DFT results

crystal & symmetry & case & theory & E_strain [meV per atom] & ⟨σ∥⟩ (tension positive) [GPa] \\
\hline
GeGa2O4 & Ama2 & -2% biaxial strain in the (010) plane & r2SCAN & 5.434 & -2.975 \\